crystal & space group & case & functional & remark & result \\
\hline
Nb$_{0.35}$La$_{0.34}$Zr$_{0.31}$O$_2$ glass & - & - & r2SCAN+rVV10 & a learned potential made the glass & specific heat capacity in the harmonic approximation at 100 K 0.182 kJ/(kg K); specific heat capacity in the harmonic approximation at 150 K 0.269 kJ/(kg K); specific heat capacity in the harmonic approximation at 200 K 0.334 kJ/(kg K); specific heat capacity in the harmonic approximation at 250 K 0.381 kJ/(kg K); specific heat capacity in the harmonic approximation at 300 K 0.415 kJ/(kg K); specific heat capacity in the harmonic approximation at 400 K 0.458 kJ/(kg K) \\
F$_2$OPt & Pca2$_1$, #29 & platinum-site nickel & r2SCAN+rVV10 with HSE06 band edges & further charges may be stable & ZPL of the conduction-band-to-defect transition (initial charge state 0) 1.34 eV; E$_{rel}$ (e⁻ capture at q = 0) 0.23 eV; average phonon energy for electron capture in charge state 0 41 meV; lower-bound Huang-Rhys factor for capture of an electron by the defect with charge 0 5.7; classical barrier for nonradiative electron capture in the 0 charge state 1.31 eV; PL peak position for radiative electron capture by the 0 charge state 1.10 eV \\
VFe2Pt9 & P4/mmm & neutral V vacancy, 48-atom cell & r2SCAN & - & average DOS within approximately ±0.4 eV of the Fermi level 0.779 states/eV per atom; spin polarization near the Fermi level -2.42 %; net spin magnetisation per cell 43.19 μB; highest spin moment of any atom 3.636 μB \\
Y5Pt2Ag & I4/mcm & - & r2SCAN & - & number of interstitial electrons per formula unit 0.10 \\
O-Zr glass (33.3 at.% Zr, balance O) & - & carbon interstitial, averaged over sites & HSE06 & this method failed its lab check; a learned potential made the glass; often metastable & trap level E$_t$ − E$_v$ (+/0) 3.50 eV; trap depth E$_c$ − E$_t$ (+/0) 1.71 eV; trap level E$_t$ − E$_v$ (0/-) 3.81 eV; trap depth E$_c$ − E$_t$ (0/-) 1.40 eV; trap level E$_t$ − E$_v$ (+/-) 3.66 eV; trap depth E$_c$ − E$_t$ (+/-) 1.55 eV \\
ScTiZr6Cu4 & I4mm & - & r2SCAN & - & length of lattice vector a 4.483 Å; cell parameter along the c axis 22.35 Å; D$_{calc}$ 6.611 g/cm3; average nearest-neighbour interatomic distance 2.813 Å; minimum first-shell distance around Sc 2.706 Å; largest Sc–ligand distance in the first coordination shell 2.706 Å \\
BaGa4O7 & Pmn21 & K on Ba's site & DD-RSH-CAM & further charges may be stable & trap level E$_t$ − E$_v$ (0/-) 2.47 eV; trap depth E$_c$ − E$_t$ (0/-) 4.02 eV \\
Eu$_3$Se$_2$Sn$_2$Te$_3$ & C2/m, #12 & at the lattice parameters of Cd$_3$Sn$_2$Se$_2$Te$_3$ & r2SCAN & - & magnetic moment per atom 2.10 μB per atom \\
AsGa & - & gallium-site vacancy complexed with gallium-site magnesium & r2SCAN & Mg_Ga–v_Ga can rearrange into a lower defect & lowest energy found at a separation of 5.67 Å relative to the nearest-neighbor pair (charge state -4) -0.21 eV \\
F$_6$NiPb$_2$ & P-3, #147 & - & rVV10 & - & directionally averaged hole effective mass (harmonic mean) 5.015 m_0; G$_H$ 27.85 GPa; Hill-averaged Young's modulus 74.49 GPa; elastic stiffness c11 110.2 GPa; elastic stiffness c12 56.09 GPa; elastic stiffness c13 61.20 GPa \\
CsGeKS$_2$Te & C2/m, #12 & - & r2SCAN+rVV10 & - & DOS-weighted average of E − E$_{VBM}$ over occupied S 3p states -2.22 eV \\
CuF$_6$Pt & Cc, #9 & - & r2SCAN shifted to the HSE06 gap & - & zero-frequency electronic refractive index 1.81; electronic dielectric constant 3.27; n at 589 nm 1.86; zero-frequency electronic birefringence Δn(0) 0.057; double refraction for 589 nm light 0.067; Abbe number 21 \\